## NpPu4O10 in I4/m
r2SCAN meta-GGA results
formation energy: -3.61 eV per atom

## monoclinic BiSb3As4S4 in Cm, monoclinic
HSE06+D3(BJ) results
calculated band gap: 0.00 eV

## bcc Ra(110)/chalcopyrite CuAlTe2(110) Schottky contact
r²SCAN+rVV10 with HSE06 band edges results
remark: this method failed a lab check: a barrier's change between two metals on one substrate
electron barrier: 0.671 eV
hole barrier: 1.44 eV

## monoclinic CuBeGaSe3 in Cm, monoclinic
Boltzmann equation in the hybrid HSE06 results
share of the lattice thermal conductivity that is tunnelling between modes at 300 K by the Boltzmann equation in HSE06: 0.73 %
ratio of the best direction's lattice thermal conductivity to the worst's at 300 K by the Boltzmann equation in HSE06: 1.28
lattice thermal conductivity in its worst direction at 300 K by the Boltzmann equation in HSE06: 8.58 W/(m K)
mean width of the phonons, as a share of their frequency, at 300 K by the Boltzmann equation in HSE06: 1.38 %
mean lattice thermal conductivity in HSE06 at 300 K: 9.7 W/(m K)

## tetragonal RbNa2VO4 in I-42m, tetragonal, on the lattice of KNa2VO4
r2SCAN meta-GGA results
mean electron effective mass: 2.31 electron masses

## tetragonal Co3Ni in P4/mmm, tetragonal
PET-OMat-S (machine-learned potential) results
formation energy: 0.01 eV per atom

## C49 ZrSi2(010)/orthorhombic Li2PdO2(001) Schottky contact, fit 2
r²SCAN+rVV10 with HSE06 band edges results
remark: this method failed a lab check: a barrier's change between two metals on one substrate
electron barrier: 1.03 eV
hole barrier: 2.21 eV

## monoclinic Li2ZnGeO4 (lithium zinc germanate) in Pc, monoclinic
HSE06 hybrid DFT results
calculated band gap: 5.09 eV

## tetragonal HfNb2Ga4 in I4/mmm, tetragonal
r2SCAN meta-GGA results
calculated band gap with spin-orbit coupling: 0.00 eV

## Fd-3m Ge(110) on P-4m2 Ga2AsP(112) [zincblende (110)], fit 2
HSE06 hybrid DFT results
remark: not checked against measurements
valence offset (film less substrate): 0.82 eV

## orthorhombic Fe3Pt in Cmcm, orthorhombic
r2SCAN meta-GGA results
unscreened plasma energy of free electrons: 5.76 eV
least unscreened plasma energy over polarisations: 5.69 eV
plasmonic quality −ε1/ε2 at 633 nm: 0.32
sunlight absorbed by an opaque piece: 34 %
daylight through a 10 nm film: 25 %
width of hyperbolic range: 0.00 eV

## hexagonal V2Rh3Pt3 in P-6m2, hexagonal
r2SCAN meta-GGA results
states at the Fermi level: 0.82 per eV per atom

## triclinic BaBiCuF7 in P-1, triclinic
r2SCAN meta-GGA results
remark: the magnetic order is undecided
largest atomic moment: 0.78 μB
magnetisation: 0.08 T
lead of parallel spins over the best other order: 0.0 meV per magnetic atom

## a-Si34Zr1.8O49.4N14.8
r²SCAN+rVV10 results
remark: a learned potential made the glass
mean Born charge (N): -2.07 e
mean Born charge (O): -1.76 e
mean Born charge (Si): 3.25 e
mean Born charge (Zr): 4.10 e

## tetragonal Cu2MgSnTe4 in P-42m, tetragonal
r²SCAN+rVV10 results
vibrational free energy (50 K): 23 meV/atom
vibrational free energy (100 K): 16 meV/atom
vibrational free energy (200 K): -10 meV/atom
vibrational free energy (298 K): -48 meV/atom
vibrational free energy (600 K): -207 meV/atom
vibrational free energy (1000 K): -478 meV/atom

## β-gadolinium dihydride, (111) facet, outermost layer H, subsurface Gd
r2SCAN meta-GGA results
surface energy: 0.79 J/m²